Computed values

r²SCAN gives Mg₃GaN (Pm3̄m) an electric field gradient (EFG) Vzz at magnesium nuclei of -3.74 ×10²¹ V/m², an EFG asymmetry parameter η at the Mg site of 0.00, an abs(CQ) for Mg of 18.0 MHz, a highest-frequency Mg NQR line of 5.40 MHz, an electric field gradient (EFG) Vzz at gallium nuclei of 0.00 ×10²¹ V/m² and an electric field gradient (EFG) Vzz at nitrogen nuclei of 0.00 ×10²¹ V/m².
r²SCAN+rVV10 gives Cs₂LiAmI₆ (Fm3̄m) an electric field gradient (EFG) Vzz at cesium nuclei of -0.32 ×10²¹ V/m², an EFG asymmetry parameter η at the Cs site of 0.00, an abs(CQ) for Cs of 0.027 MHz, a highest-frequency Cs NQR line of 0.006 MHz, an electric field gradient (EFG) Vzz at lithium nuclei of 0.00 ×10²¹ V/m² and an electric field gradient (EFG) Vzz at iodine nuclei of 14.5 ×10²¹ V/m².
r²SCAN predicts that Zr₂Co₃Si₄ (Cmce) has an electric field gradient (EFG) Vzz at zirconium nuclei of -6.57 ×10²¹ V/m², an EFG asymmetry parameter η at the Zr site of 0.90, an abs(CQ) for Zr of 27.9 MHz and a highest-frequency Zr NQR line of 7.51 MHz.
r²SCAN+U+rVV10 predicts that V₂OF₇ (Pc) has an electric field gradient (EFG) Vzz at oxygen nuclei of 1.59 ×10²¹ V/m², an EFG asymmetry parameter η at the O site of 0.51, an abs(CQ) for O of 0.986 MHz and a highest-frequency O NQR line of 0.283 MHz.
r²SCAN predicts that Cs₂TlIn₃F₁₂ (R3̄m) has an electric field gradient (EFG) Vzz at indium nuclei of -12.9 ×10²¹ V/m², an EFG asymmetry parameter η at the In site of 0.20, an abs(CQ) for In of 240 MHz and a highest-frequency In NQR line of 39.8 MHz.
r²SCAN+rVV10 predicts that ZrSnSe2 (R-3m) has an electric field gradient (EFG) Vzz at selenium nuclei of 10.0 ×10²¹ V/m² and an EFG asymmetry parameter η at the Se site of 0.00.
r²SCAN gives TlAg2AsS4 (I222) an electric field gradient (EFG) Vzz at thallium nuclei of 0.49 ×10²¹ V/m², an EFG asymmetry parameter η at the Tl site of 0.57, an electric field gradient (EFG) Vzz at silver nuclei of -12.6 ×10²¹ V/m², an EFG asymmetry parameter η at the Ag site of 0.41, an electric field gradient (EFG) Vzz at arsenic nuclei of -0.81 ×10²¹ V/m² and an EFG asymmetry parameter η at the As site of 0.24.
r²SCAN predicts that AgPuTiS₄ (Imma) has an electric field gradient (EFG) Vzz at silver nuclei of 3.42 ×10²¹ V/m², an EFG asymmetry parameter η at the Ag site of 0.93, an electric field gradient (EFG) Vzz at titanium nuclei of 1.89 ×10²¹ V/m², an EFG asymmetry parameter η at the Ti site of 0.58, an abs(CQ) for Ti of 11.3 MHz and a highest-frequency Ti NQR line of 2.33 MHz.
r²SCAN+rVV10 gives K₂SiS₄ (C2/m) an electric field gradient (EFG) Vzz at silicon nuclei of -4.10 ×10²¹ V/m² and an EFG asymmetry parameter η at the Si site of 0.30.
r²SCAN predicts that Li₈LuO₆ (R3̄) has an electric field gradient (EFG) Vzz at lutetium nuclei of -6.44 ×10²¹ V/m², an EFG asymmetry parameter η at the Lu site of 0.00, an abs(CQ) for Lu of 543 MHz, a highest-frequency Lu NQR line of 116 MHz, an electric field gradient (EFG) Vzz at oxygen nuclei of 0.68 ×10²¹ V/m² and an EFG asymmetry parameter η at the O site of 0.90.
r²SCAN predicts that W₃Fe (Cmmm) has an electric field gradient (EFG) Vzz at iron nuclei of -2.76 ×10²¹ V/m² and an EFG asymmetry parameter η at the Fe site of 0.26.
r²SCAN predicts that Mg2Pt2Zn3 (C2/m) has an electric field gradient (EFG) Vzz at magnesium nuclei of -1.47 ×10²¹ V/m², an EFG asymmetry parameter η at the Mg site of 0.54, an abs(CQ) for Mg of 7.06 MHz and a highest-frequency Mg NQR line of 2.01 MHz.
r²SCAN gives Y₃ZrZn₄ (P4/mmm) an electric field gradient (EFG) Vzz at zirconium nuclei of 4.70 ×10²¹ V/m², an EFG asymmetry parameter η at the Zr site of 0.00, an abs(CQ) for Zr of 20.0 MHz and a highest-frequency Zr NQR line of 6.00 MHz.
r²SCAN predicts that Ba₂Pt₆BSb (R3̄m) has an electric field gradient (EFG) Vzz at antimony nuclei of -7.26 ×10²¹ V/m², an EFG asymmetry parameter η at the Sb site of 0.00, an abs(CQ) for Sb of 95.3 MHz and a highest-frequency Sb NQR line of 28.6 MHz.
r²SCAN+U gives Ca3NpO6 (R-3) an electric field gradient (EFG) Vzz at calcium nuclei of -2.27 ×10²¹ V/m², an EFG asymmetry parameter η at the Ca site of 0.29, an abs(CQ) for Ca of 2.24 MHz and a highest-frequency Ca NQR line of 0.475 MHz.
r²SCAN gives PbNbS₂ (P6₃/mmc) an electric field gradient (EFG) Vzz at lead nuclei of 39.5 ×10²¹ V/m², an EFG asymmetry parameter η at the Pb site of 0.00, an electric field gradient (EFG) Vzz at niobium nuclei of -4.43 ×10²¹ V/m², an EFG asymmetry parameter η at the Nb site of 0.00, an abs(CQ) for Nb of 34.2 MHz and a highest-frequency Nb NQR line of 5.71 MHz.
r²SCAN gives CaLa₂Al₉ (R3̄m) an electric field gradient (EFG) Vzz at calcium nuclei of 0.67 ×10²¹ V/m², an EFG asymmetry parameter η at the Ca site of 0.00, an abs(CQ) for Ca of 0.665 MHz, a highest-frequency Ca NQR line of 0.143 MHz, an electric field gradient (EFG) Vzz at lanthanum nuclei of 0.09 ×10²¹ V/m² and an EFG asymmetry parameter η at the La site of 0.00.
r²SCAN+U gives ZnNi₇Fe₁₆O₃₂ (P1) an electric field gradient (EFG) Vzz at zinc nuclei of -1.56 ×10²¹ V/m², an EFG asymmetry parameter η at the Zn site of 0.61, an abs(CQ) for Zn of 4.61 MHz and a highest-frequency Zn NQR line of 1.30 MHz.
r²SCAN predicts that La₂YGaC (P4/mmm) has an electric field gradient (EFG) Vzz at lanthanum nuclei of -32.1 ×10²¹ V/m², an EFG asymmetry parameter η at the La site of 0.12, an abs(CQ) for La of 160 MHz, a highest-frequency La NQR line of 34.2 MHz, an electric field gradient (EFG) Vzz at yttrium nuclei of -26.3 ×10²¹ V/m² and an EFG asymmetry parameter η at the Y site of 0.00.
r²SCAN gives K₂YbHgF₆ (C2) an electric field gradient (EFG) Vzz at potassium nuclei of 1.65 ×10²¹ V/m², an EFG asymmetry parameter η at the K site of 0.85, an abs(CQ) for K of 2.41 MHz and a highest-frequency K NQR line of 1.34 MHz.
r²SCAN gives Hf₂TiFe (Imm2) an electric field gradient (EFG) Vzz at titanium nuclei of 3.31 ×10²¹ V/m², an EFG asymmetry parameter η at the Ti site of 0.28, an abs(CQ) for Ti of 19.8 MHz, a highest-frequency Ti NQR line of 4.20 MHz, an electric field gradient (EFG) Vzz at iron nuclei of 1.85 ×10²¹ V/m² and an EFG asymmetry parameter η at the Fe site of 0.49.
r²SCAN predicts that ScPd₂ (Pnma) has an electric field gradient (EFG) Vzz at scandium nuclei of 1.34 ×10²¹ V/m², an EFG asymmetry parameter η at the Sc site of 0.97, an abs(CQ) for Sc of 7.14 MHz and a highest-frequency Sc NQR line of 1.37 MHz.
r²SCAN+rVV10 gives C₉H₄N₃OSTl (P2₁/c) an electric field gradient (EFG) Vzz at thallium nuclei of 9.81 ×10²¹ V/m², an EFG asymmetry parameter η at the Tl site of 0.89, an electric field gradient (EFG) Vzz at oxygen nuclei of -19.0 ×10²¹ V/m², an EFG asymmetry parameter η at the O site of 0.97, an abs(CQ) for O of 11.8 MHz and a highest-frequency O NQR line of 3.13 MHz.
r²SCAN+rVV10 predicts that C₁₂H₂₄CoN₁₈O₁₀ (P1̄) has an electric field gradient (EFG) Vzz at cobalt nuclei of -16.7 ×10²¹ V/m², an EFG asymmetry parameter η at the Co site of 0.05, an abs(CQ) for Co of 169 MHz and a highest-frequency Co NQR line of 36.2 MHz.
r²SCAN gives Cu2CdSnS4 (Pmn21) an electric field gradient (EFG) Vzz at tin nuclei of 0.91 ×10²¹ V/m² and an EFG asymmetry parameter η at the Sn site of 0.33.
r²SCAN+U+rVV10 gives BiMnCl₆ (C2) an electric field gradient (EFG) Vzz at bismuth nuclei of 7.51 ×10²¹ V/m², an EFG asymmetry parameter η at the Bi site of 0.01, an abs(CQ) for Bi of 76.7 MHz, a highest-frequency Bi NQR line of 12.8 MHz, an electric field gradient (EFG) Vzz at manganese nuclei of 4.71 ×10²¹ V/m² and an EFG asymmetry parameter η at the Mn site of 0.01.
r²SCAN+rVV10 predicts that KCeAuSe₃ (Cmcm) has an electric field gradient (EFG) Vzz at potassium nuclei of -0.28 ×10²¹ V/m², an EFG asymmetry parameter η at the K site of 0.05, an abs(CQ) for K of 0.411 MHz and a highest-frequency K NQR line of 0.206 MHz.
r²SCAN predicts that Ra₂InRuO₆ (Fm3̄m) has an electric field gradient (EFG) Vzz at ruthenium nuclei of 0.028 ×10²¹ V/m², an EFG asymmetry parameter η at the Ru site of 0.00, an abs(CQ) for Ru of 0.309 MHz, a highest-frequency Ru NQR line of 0.093 MHz, an electric field gradient (EFG) Vzz at oxygen nuclei of 10.5 ×10²¹ V/m² and an EFG asymmetry parameter η at the O site of 0.00.
r²SCAN predicts that YPtSn₂ (P4/nmm) has an electric field gradient (EFG) Vzz at yttrium nuclei of 2.85 ×10²¹ V/m² and an EFG asymmetry parameter η at the Y site of 0.00.
r²SCAN+rVV10 predicts that CdBe4Te5 (I-4m2) has an electric field gradient (EFG) Vzz at cadmium nuclei of -7.13 ×10²¹ V/m² and an EFG asymmetry parameter η at the Cd site of 0.00.
r²SCAN+rVV10 predicts that C₁₄H₁₀MnN₆O₄ (Cc) has an electric field gradient (EFG) Vzz at manganese nuclei of 1.84 ×10²¹ V/m², an EFG asymmetry parameter η at the Mn site of 0.21, an abs(CQ) for Mn of 14.7 MHz and a highest-frequency Mn NQR line of 4.37 MHz.
r²SCAN predicts that La2TeF4 (R-3m) has an electric field gradient (EFG) Vzz at lanthanum nuclei of 4.97 ×10²¹ V/m², an EFG asymmetry parameter η at the La site of 0.00, an abs(CQ) for La of 24.8 MHz, a highest-frequency La NQR line of 5.30 MHz, an electric field gradient (EFG) Vzz at tellurium nuclei of 3.10 ×10²¹ V/m² and an EFG asymmetry parameter η at the Te site of 0.00.